Hf2CrB6 (P6/mmm); r2SCAN; unit cell volume: 83.97 Å³; number of atoms in the cell: 9; volume per atom: 9.330 Å³
Ag2TeS3 (Cmc2_1); r2SCAN+rVV10; unit cell volume: 603.1 Å³; number of formula units Z: 4
Rh2CaAs2 (I4/mmm); PBE; conventional cell volume (Z = 2): 188.9 Å³
Be2TeS (I-42d); HSE06; volume of the unit cell: 287.2 Å³; number of formula units Z: 4
Au2CsBr3 (Cmcm); SevenNet-0 (machine-learned potential) (remark: doubtful: it relaxed to a cell whose proportions differ from the given one's by over 8%); volume of the unit cell (Z = 4): 920.4 Å³
SnAlTi6 (P-6m2); PBE; unit cell volume: 139.3 Å³; number of formula units Z: 1
In3O (P-3m1); r2SCAN; unit cell volume: 338.4 Å³; number of atoms in the cell: 16; volume per atom: 21.15 Å³
zinc-blende ZrC; PET-OMAD-S (machine-learned potential); unit cell volume (8 atoms): 128.5 Å³
IrCrTa2 (P4/mmm); SCAN; cell volume V (Z = 1): 60.10 Å³; volume per atom: 15.03 Å³
Cd4SSe3 (Pmmm); r2SCAN; unit-cell volume (8 atoms): 178.4 Å³
NiCo2Fe2 (R3m); PBE; unit cell volume (hexagonal axes, Z = 3): 169.2 Å³; volume per atom: 11.28 Å³
Na2CeSb2S6 (C2/m); r2SCAN+rVV10; volume of the unit cell (Z = 2): 543.6 Å³; volume per atom: 24.71 Å³